Calculated properties

Task: estimate the DFT-r2SCAN result for AgTe₂Y (space group R3m, rhombohedral).
Answer: lowest optical phonon at the zone centre (negative if imaginary) 19.70 cm⁻¹

Q: What does DFT-r2SCAN give for Au₄GaGe₃Sr₂ (space group P4̄m2, tetragonal)?
A: The states at Fermi level with spin-orbit coupling is 0.38 per eV per atom.

Q: What does DFT-r2SCAN give for CaN₆ (space group Fddd, orthorhombic)?
A: The net moment is 0.00 μB/atom.

Task: estimate the r2SCAN+U result for MnO₆PtSb (space group C2/c, monoclinic).
Answer: nearest neighbours (Mn–O) 1.97 Å, nearest neighbours (Sb–O) 1.97 Å and nearest neighbours (Pt–O) 1.99 Å

Q: What does DFT-r2SCAN give for Ce₂H₆La (space group Immm, orthorhombic)?
A: The density is 5.40 g/cm³, the energy above competing phases is 0 meV/atom, the cohesive energy is 3.57 eV/atom and the states at Fermi level is 0.29 per eV per atom.

Task: estimate the DFT-r2SCAN result for CFeNiSc₂ (space group P4/mmm, tetragonal).
Answer: interband ε2 (3 eV) 12 and interband ε2 (5 eV) 7.5

Q: What does r2SCAN+rVV10 give for Br₃ClIn₂Mg (space group Immm, orthorhombic)?
A: The electron mass (along a) is 0.28 m_e, the electron mass (along b) is 0.39 m_e and the electron mass (along c) is 38 m_e.

Q: What does TM give for CGeSiSn (space group R3m, rhombohedral)?
A: The density of states within about 0.2 eV of the Fermi level is 0.048 states/eV per atom.